Zr5Ga2Sn2 (Cmce) was studied in r²SCAN, where its interband ε2 (3 eV) equals 13 and its interband ε2 (5 eV) equals 10.

Hf3NiIr2GaAl2 (Amm2) was studied in r²SCAN, where its unscreened plasma energy of free electrons equals 2.03 eV, its least unscreened plasma energy over polarisations equals 1.05 eV, its lowest plasmon equals 17.54 eV, its sunlight absorbed by an opaque piece equals 46 %, its daylight through a 10 nm film equals 23 % and its width of hyperbolic range equals 0.00 eV.

NaAuBr4 (P2_1/c) was studied in r2SCAN+rVV10, where its electrons per atom (filled shells, Au 5d) equals 9.2, its band centre from the valence band top (filled shells, Au 5d) equals -3.65 eV, its electrons per atom (filled shells, Br 4p) equals 5.4 and its band centre from the valence band top (filled shells, Br 4p) equals -1.51 eV.

V5RuGa2 (P-4m2) was studied in r²SCAN, where its magnetisation equals 0.030 T and its spin polarisation at Fermi level equals -15 %.

lawrencite (FeCl2) (R-3m) was studied in optB86b-vdW, where its lattice constant a equals 3.469 Å and its lattice constant c equals 17.580 Å. When it is measured, a = 3.593, c = 17.6 Å (CdCl2 type, 298 K).

RbLuAs2S7 (C2) was studied in r2SCAN+rVV10, where its energy above hull equals 53 meV/atom, its cohesive energy equals 3.82 eV/atom and its density equals 3.54 g/cm³.

PbTcCl6 (C2/m) was studied in r2SCAN with spin–orbit coupling, where its magnetic anisotropy constant equals 0.065 MJ/m³ and its magnetic anisotropy energy equals 0.092 meV per magnetic atom.

Within r2SCAN+D3(BJ), C12H12Br2Cl2AuN2 (P-1) (+2.4% uniaxial strain along [100]) is found to have a lattice constant a of 6.459 Å, a lattice constant b of 7.185 Å, a lattice constant c of 9.579 Å, a density of 2.646 g/cm³, a mean distance to the nearest neighbour of 1.312 Å and a shortest distance from Cl to its first shell of neighbours of 1.720 Å.

ordered V2Si0.5Sn0.5C (P-6m2) was studied in HSE06, where its volume equals 12.0 Å³/atom.

Within HISS, Ga8C4S2TeSe (Imm2) (on the lattice of Sc8C4S2TeSe) is found to have a calculated band gap of 0.00 eV.

MnCu2Al Heusler alloy was studied in TPSS, where its energy of formation equals -0.14 eV/atom.

Sr3Ge2B6O16 (P-1) was studied in r²SCAN, where its bulk modulus equals 92 GPa.